DFT results

TiTe4 (P4/mcc) by PBEsol+DMFT at 600 K with a fixed double counting → magnetic ions' share of the states at the poorer edge of the gap by DMFT, taken as 0 if there is no gap or a wide band sets it 0.00 %, electronic heat capacity coefficient by DMFT 4.35 mJ/(mol K²)
MgCrSi (P4/nmm, no. 129), double counting: fixed, bands: r2scan, kelvin: 600 by r2SCAN+DMFT at 600 K with a fixed double counting → magnetic ions' share of the states at the poorer edge of the gap by DMFT, taken as 0 if there is no gap or a wide band sets it 0.00 %, electronic heat capacity coefficient by DMFT 24 mJ/(mol K²)
alpha-dicobalt silicide (Co2Si) by PBEsol+DMFT at 600 K with a fixed double counting → magnetic ions' share of the states at the poorer edge of the gap by DMFT, taken as 0 if there is no gap or a wide band sets it 0.00 %, electronic heat capacity coefficient by DMFT 14.43 mJ/(mol K²)
Ti6Ga2N (P4/mmm, no. 123) by r2SCAN+DMFT at 600 K with a fixed double counting → magnetic ions' share of the states at the poorer edge of the gap by DMFT, taken as 0 if there is no gap or a wide band sets it 0.00 %, electronic heat capacity coefficient by DMFT 29.97 mJ/(mol K²)
Ti8C2N3 (C2/m) by PBEsol+DMFT at 600 K with a fixed double counting → magnetic ions' share of the states at the poorer edge of the gap by DMFT, taken as 0 if there is no gap or a wide band sets it 0.00 %, electronic heat capacity coefficient by DMFT 18 mJ/(mol K²)
MgFe3Cu2Al4 (P4/mmm), double counting: fixed, bands: pbesol, kelvin: 600 by PBEsol+DMFT at 600 K with a fixed double counting → magnetic ions' share of the states at the poorer edge of the gap by DMFT, taken as 0 if there is no gap or a wide band sets it 0.00 %, electronic heat capacity coefficient by DMFT 39 mJ/(mol K²)
Hf3Fe2Si3 (Cmcm), double counting: fixed, bands: pbesol, kelvin: 600 by PBEsol+DMFT at 600 K with a fixed double counting → magnetic ions' share of the states at the poorer edge of the gap by DMFT, taken as 0 if there is no gap or a wide band sets it 0.00 %, electronic heat capacity coefficient by DMFT 18.56 mJ/(mol K²)
CoSi (P21/c), double counting: fixed, bands: r2scan, kelvin: 600 by r2SCAN+DMFT at 600 K with a fixed double counting → magnetic ions' share of the states at the poorer edge of the gap by DMFT, taken as 0 if there is no gap or a wide band sets it 0.00 %, electronic heat capacity coefficient by DMFT 1.2 mJ/(mol K²); vs experiment: CoSi (P213): Sommerfeld coefficient 1.3 mJ/(mol K²)
Ti3Nb13 (Amm2, no. 38) by r2SCAN+DMFT at 600 K with a fixed double counting → magnetic ions' share of the states at the poorer edge of the gap by DMFT, taken as 0 if there is no gap or a wide band sets it 0.00 %, electronic heat capacity coefficient by DMFT 58.6 mJ/(mol K²)
W2Cr (Cmcm, no. 63) by PBEsol+DMFT at 600 K with a fixed double counting → magnetic ions' share of the states at the poorer edge of the gap by DMFT, taken as 0 if there is no gap or a wide band sets it 0.00 %, electronic heat capacity coefficient by DMFT 4.17 mJ/(mol K²)
Ti5FeSb2 (I4/mcm) by PBEsol+DMFT at 600 K with a fixed double counting → magnetic ions' share of the states at the poorer edge of the gap by DMFT, taken as 0 if there is no gap or a wide band sets it 0.00 %, electronic heat capacity coefficient by DMFT 35.44 mJ/(mol K²)
Hf2NbAl (Fm-3m, no. 225), double counting: fixed, bands: r2scan, kelvin: 600 by r2SCAN+DMFT at 600 K with a fixed double counting → magnetic ions' share of the states at the poorer edge of the gap by DMFT, taken as 0 if there is no gap or a wide band sets it 0.00 %, electronic heat capacity coefficient by DMFT 7.972 mJ/(mol K²)
YCo2Cu3 (Pmma), double counting: fixed, bands: r2scan, kelvin: 600 by r2SCAN+DMFT at 600 K with a fixed double counting → magnetic ions' share of the states at the poorer edge of the gap by DMFT, taken as 0 if there is no gap or a wide band sets it 0.00 %, electronic heat capacity coefficient by DMFT 37.2 mJ/(mol K²)
Hf2Ti2C3 (C2/m, no. 12) by PBEsol+DMFT at 600 K with a fixed double counting → magnetic ions' share of the states at the poorer edge of the gap by DMFT, taken as 0 if there is no gap or a wide band sets it 0.00 %, electronic heat capacity coefficient by DMFT 7 mJ/(mol K²)
Hf2MoIn (Fm-3m, no. 225), double counting: fixed, bands: pbesol, kelvin: 600 by PBEsol+DMFT at 600 K with a fixed double counting → magnetic ions' share of the states at the poorer edge of the gap by DMFT, taken as 0 if there is no gap or a wide band sets it 0.00 %, electronic heat capacity coefficient by DMFT 5.32 mJ/(mol K²)
K2NiF4-type Ba2RuO4 by PBEsol+DMFT at 600 K → magnetic ions' share of the states at the poorer edge of the gap by DMFT, taken as 0 if there is no gap or a wide band sets it 0.00 %, electronic heat capacity coefficient by DMFT 25.2 mJ/(mol K²)
MgCr2C (P63/mmc, no. 194), double counting: fixed, bands: pbesol, kelvin: 600 by PBEsol+DMFT at 600 K with a fixed double counting → magnetic ions' share of the states at the poorer edge of the gap by DMFT, taken as 0 if there is no gap or a wide band sets it 0.00 %, electronic heat capacity coefficient by DMFT 20 mJ/(mol K²)
V8Ga (I4/mmm, no. 139) by PBEsol+DMFT at 600 K with a fixed double counting → magnetic ions' share of the states at the poorer edge of the gap by DMFT, taken as 0 if there is no gap or a wide band sets it 0.00 %, electronic heat capacity coefficient by DMFT 37.53 mJ/(mol K²)
Ni2Pt3 (I4/mmm) by PBEsol+DMFT at 600 K with a fixed double counting → magnetic ions' share of the states at the poorer edge of the gap by DMFT, taken as 0 if there is no gap or a wide band sets it 0.00 %, electronic heat capacity coefficient by DMFT 33.5 mJ/(mol K²)
CoNi3Al4 (Im-3m, no. 229), double counting: fixed, bands: r2scan, kelvin: 600 by r2SCAN+DMFT at 600 K with a fixed double counting → magnetic ions' share of the states at the poorer edge of the gap by DMFT, taken as 0 if there is no gap or a wide band sets it 0.00 %, electronic heat capacity coefficient by DMFT 14.4 mJ/(mol K²)
ZrTi5V2Mn4C2 (I-4m2, no. 119), double counting: fixed, bands: pbesol, kelvin: 600 by PBEsol+DMFT at 600 K with a fixed double counting → magnetic ions' share of the states at the poorer edge of the gap by DMFT, taken as 0 if there is no gap or a wide band sets it 0.00 %, electronic heat capacity coefficient by DMFT 69 mJ/(mol K²)
Fe2Sn13 (P-1) by r2SCAN+DMFT at 600 K with a fixed double counting → magnetic ions' share of the states at the poorer edge of the gap by DMFT, taken as 0 if there is no gap or a wide band sets it 0.00 %, electronic heat capacity coefficient by DMFT 21 mJ/(mol K²)
NaFe4As12 (Im-3), double counting: fixed, bands: r2scan, kelvin: 600 by r2SCAN+DMFT at 600 K with a fixed double counting → magnetic ions' share of the states at the poorer edge of the gap by DMFT, taken as 0 if there is no gap or a wide band sets it 0.00 %, electronic heat capacity coefficient by DMFT 104 mJ/(mol K²)
VCo7 (P-6m2, no. 187) by r2SCAN+DMFT at 600 K with a fixed double counting → magnetic ions' share of the states at the poorer edge of the gap by DMFT, taken as 0 if there is no gap or a wide band sets it 0.00 %, electronic heat capacity coefficient by DMFT 56 mJ/(mol K²)